compound  space group  method  result
hexagonal Hg₂Tl₆Sb  P6̄2m  DFT-r2SCAN  nearest neighbours (Hg–Tl) 3.16 Å; nearest neighbours (Tl–Sb) 3.16 Å
ScGa2Si  P4/mmm  DFT-r2SCAN  nearest neighbours (Ga–Ga) 2.80 Å; nearest neighbours (Sc–Si) 2.80 Å
trigonal ZrTi₃In₂N₂  P3m1  DFT-r2SCAN  nearest neighbours (Ti–N) 2.09 Å; nearest neighbours (Zr–N) 2.28 Å; nearest neighbours (Ti–In) 2.98 Å
cubic NiPdAgIn  F4̄3m  DFT-r2SCAN  nearest neighbours (Ni–Ag) 2.72 Å; nearest neighbours (Ni–In) 2.72 Å; nearest neighbours (Pd–Ag) 2.72 Å